With DFT-PBEsol, we obtain for GeRu₃Si₂Ti₃ (P6̄, no. 174) a cell volume V (Z = 1) of 127.2 Å³.